Calculated properties

VB(010)/hexagonal MoTe₂(0001) stack by r2SCAN+rVV10 (remark: this method failed a lab check: work of separation) → interfacial work of separation 1.71 J/m²